DFT results

AlV₆P (Pm-3)
functional: r2SCAN+SOC
orbital moments (spins along a, V): -0.002 μB

MnRhTiS4 (Cm)
functional: r2SCAN+SOC
orbital moments (spins along b, Ti): 0.004 μB